1. B1 MgTe: r²SCAN+rVV10 bulk over shear modulus 1.47, longitudinal sound speed 4.51 km/s, transverse sound speed 2.70 km/s, mean sound speed 2.99 km/s, Debye temperature 300 K, minimum lattice thermal conductivity 0.63 W/(m K)
2. LiWSbO6 (Pbcn): DFT (r2SCAN) bulk over shear modulus 1.54, longitudinal sound speed 5.09 km/s, transverse sound speed 3.00 km/s, mean sound speed 3.32 km/s, Debye temperature 440 K, minimum lattice thermal conductivity 1.2 W/(m K)
3. intermetallic BaAgSn3 (I4mm): DFT (r2SCAN) (remark: metallic, and in good metals electrons carry most of the heat) bulk over shear modulus 2.53, longitudinal sound speed 3.31 km/s, transverse sound speed 1.68 km/s, mean sound speed 1.88 km/s, Debye temperature 183 K, minimum lattice thermal conductivity 0.39 W/(m K)
4. Y3IrPd2Sn3 (P-62m): DFT (r2SCAN) (remark: metallic, and in good metals electrons carry most of the heat) bulk over shear modulus 2.54, longitudinal sound speed 4.38 km/s, transverse sound speed 2.23 km/s, mean sound speed 2.50 km/s, Debye temperature 267 K, minimum lattice thermal conductivity 0.63 W/(m K)
5. intermetallic YHf2Ni9 (R-3m): DFT (r2SCAN) (remark: metallic, and in good metals electrons carry most of the heat) bulk over shear modulus 2.39, longitudinal sound speed 5.29 km/s, transverse sound speed 2.74 km/s, mean sound speed 3.07 km/s, Debye temperature 386 K, minimum lattice thermal conductivity 1.1 W/(m K)
6. NiS (P63/m): DFT (r2SCAN) (remark: metallic, and in good metals electrons carry most of the heat) bulk over shear modulus 3.17, longitudinal sound speed 5.48 km/s, transverse sound speed 2.58 km/s, mean sound speed 2.91 km/s, Debye temperature 329 K, minimum lattice thermal conductivity 0.86 W/(m K) [lab value: NiS (phase not stated): Debye temperature = 287 K (calorimetric, from heat capacity near 40 K, apparently counted per formula unit rather than per atom)]
7. intermetallic Ca6AuZn5 (Cmmm): DFT (r2SCAN) (remark: metallic, and in good metals electrons carry most of the heat) bulk over shear modulus 1.60, longitudinal sound speed 4.07 km/s, transverse sound speed 2.38 km/s, mean sound speed 2.64 km/s, Debye temperature 272 K, minimum lattice thermal conductivity 0.59 W/(m K)
8. Cu2GaTe2Se (Cc): r²SCAN+rVV10 (remark: metallic, and in good metals electrons carry most of the heat) bulk over shear modulus 3.09, longitudinal sound speed 3.91 km/s, transverse sound speed 1.86 km/s, mean sound speed 2.09 km/s, Debye temperature 215 K, minimum lattice thermal conductivity 0.51 W/(m K)
9. Cu2ZnGeTe2S2 (C2): DFT (r2SCAN) bulk over shear modulus 2.14, longitudinal sound speed 4.46 km/s, transverse sound speed 2.39 km/s, mean sound speed 2.67 km/s, Debye temperature 282 K, minimum lattice thermal conductivity 0.65 W/(m K)
10. C9H8MnO8 (P-1): r²SCAN+rVV10 bulk over shear modulus 2.20, longitudinal sound speed 5.23 km/s, transverse sound speed 2.78 km/s, mean sound speed 3.11 km/s, Debye temperature 444 K, minimum lattice thermal conductivity 1.4 W/(m K)
11. Cu3Mn(SeO3)4 (P-1): r²SCAN+U bulk over shear modulus 1.66, longitudinal sound speed 4.70 km/s, transverse sound speed 2.72 km/s, mean sound speed 3.02 km/s, Debye temperature 394 K, minimum lattice thermal conductivity 1.1 W/(m K)
12. CdPd3O4 (cadmium palladium oxide) (Pm-3n): DFT (r2SCAN) bulk over shear modulus 4.11, longitudinal sound speed 5.45 km/s, transverse sound speed 2.33 km/s, mean sound speed 2.64 km/s, Debye temperature 344 K, minimum lattice thermal conductivity 1.1 W/(m K)
13. Y3Rh8Sb4 (Fm-3m): DFT (r2SCAN) (remark: metallic, and in good metals electrons carry most of the heat) bulk over shear modulus 3.79, longitudinal sound speed 4.70 km/s, transverse sound speed 2.08 km/s, mean sound speed 2.35 km/s, Debye temperature 267 K, minimum lattice thermal conductivity 0.72 W/(m K)
14. intermetallic LaZrPd4Al2 (P-6m2): DFT (r2SCAN) (remark: metallic, and in good metals electrons carry most of the heat) bulk over shear modulus 3.42, longitudinal sound speed 4.54 km/s, transverse sound speed 2.08 km/s, mean sound speed 2.34 km/s, Debye temperature 262 K, minimum lattice thermal conductivity 0.68 W/(m K)
15. Sr2Zn2In (C2/c): DFT (r2SCAN) (remark: metallic, and in good metals electrons carry most of the heat) bulk over shear modulus 1.59, longitudinal sound speed 3.63 km/s, transverse sound speed 2.13 km/s, mean sound speed 2.36 km/s, Debye temperature 232 K, minimum lattice thermal conductivity 0.48 W/(m K)
16. ScPSe4 (P-1): r²SCAN+rVV10 bulk over shear modulus 1.65, longitudinal sound speed 3.09 km/s, transverse sound speed 1.79 km/s, mean sound speed 1.99 km/s, Debye temperature 202 K, minimum lattice thermal conductivity 0.43 W/(m K)
17. Ba4Pt2Au (I-42d): DFT (r2SCAN) (remark: metallic, and in good metals electrons carry most of the heat) bulk over shear modulus 2.59, longitudinal sound speed 2.45 km/s, transverse sound speed 1.24 km/s, mean sound speed 1.39 km/s, Debye temperature 128 K, minimum lattice thermal conductivity 0.26 W/(m K)
18. Ti2PtGa (P4/mmm): DFT (r2SCAN) (remark: metallic, and in good metals electrons carry most of the heat) bulk over shear modulus 2.92, longitudinal sound speed 4.93 km/s, transverse sound speed 2.39 km/s, mean sound speed 2.69 km/s, Debye temperature 321 K, minimum lattice thermal conductivity 0.87 W/(m K)
19. intermetallic NiPdAl2 (P4/mmm): DFT (r2SCAN) (remark: metallic, and in good metals electrons carry most of the heat) bulk over shear modulus 2.45, longitudinal sound speed 6.19 km/s, transverse sound speed 3.18 km/s, mean sound speed 3.56 km/s, Debye temperature 452 K, minimum lattice thermal conductivity 1.3 W/(m K)
20. C8H7CoNO5 (P-1): r²SCAN+rVV10 bulk over shear modulus 2.22, longitudinal sound speed 4.94 km/s, transverse sound speed 2.62 km/s, mean sound speed 2.93 km/s, Debye temperature 417 K, minimum lattice thermal conductivity 1.3 W/(m K)
21. intermetallic Y2Pt4In3Sn (P-4m2): DFT (r2SCAN) (remark: metallic, and in good metals electrons carry most of the heat) bulk over shear modulus 4.26, longitudinal sound speed 3.76 km/s, transverse sound speed 1.59 km/s, mean sound speed 1.80 km/s, Debye temperature 193 K, minimum lattice thermal conductivity 0.50 W/(m K)
22. Mg4Pt2In5 (P2/m): DFT (r2SCAN) (remark: metallic, and in good metals electrons carry most of the heat) bulk over shear modulus 2.38, longitudinal sound speed 3.42 km/s, transverse sound speed 1.78 km/s, mean sound speed 1.99 km/s, Debye temperature 215 K, minimum lattice thermal conductivity 0.51 W/(m K)
23. ScMg2HfPd4 (R-3m): DFT (r2SCAN) (remark: metallic, and in good metals electrons carry most of the heat) bulk over shear modulus 3.43, longitudinal sound speed 4.46 km/s, transverse sound speed 2.05 km/s, mean sound speed 2.30 km/s, Debye temperature 267 K, minimum lattice thermal conductivity 0.72 W/(m K)
24. La2Cu7Al (P-4m2): DFT (r2SCAN) (remark: metallic, and in good metals electrons carry most of the heat) bulk over shear modulus 5.78, longitudinal sound speed 3.98 km/s, transverse sound speed 1.49 km/s, mean sound speed 1.69 km/s, Debye temperature 194 K, minimum lattice thermal conductivity 0.58 W/(m K)
25. CH3O3PPb (R-3): r²SCAN+rVV10 bulk over shear modulus 1.38, longitudinal sound speed 2.74 km/s, transverse sound speed 1.66 km/s, mean sound speed 1.84 km/s, Debye temperature 227 K, minimum lattice thermal conductivity 0.58 W/(m K)
26. AgZnAsO4 (I-4): DFT (r2SCAN) bulk over shear modulus 3.08, longitudinal sound speed 3.64 km/s, transverse sound speed 1.73 km/s, mean sound speed 1.95 km/s, Debye temperature 238 K, minimum lattice thermal conductivity 0.66 W/(m K)
27. YZr2NiCu2Al3 (Amm2): DFT (r2SCAN) (remark: metallic, and in good metals electrons carry most of the heat) bulk over shear modulus 1.96, longitudinal sound speed 5.85 km/s, transverse sound speed 3.23 km/s, mean sound speed 3.60 km/s, Debye temperature 416 K, minimum lattice thermal conductivity 1.0 W/(m K)
28. AgSbSe2 (C2/c): r²SCAN+rVV10 bulk over shear modulus 2.33, longitudinal sound speed 2.55 km/s, transverse sound speed 1.33 km/s, mean sound speed 1.49 km/s, Debye temperature 151 K, minimum lattice thermal conductivity 0.34 W/(m K) [lab value: AgSbSe2 (Fm-3m): Debye temperature = 175 K]
29. Co3Pt (Pmmn): DFT (r2SCAN) (remark: metallic, and in good metals electrons carry most of the heat) bulk over shear modulus 2.40, longitudinal sound speed 5.29 km/s, transverse sound speed 2.74 km/s, mean sound speed 3.07 km/s, Debye temperature 399 K, minimum lattice thermal conductivity 1.1 W/(m K)
30. LaRuAl4Si2 (lanthanum ruthenium aluminum silicide) (P4/mmm): DFT (r2SCAN) (remark: metallic, and in good metals electrons carry most of the heat) bulk over shear modulus 1.77, longitudinal sound speed 6.28 km/s, transverse sound speed 3.57 km/s, mean sound speed 3.96 km/s, Debye temperature 448 K, minimum lattice thermal conductivity 1.1 W/(m K)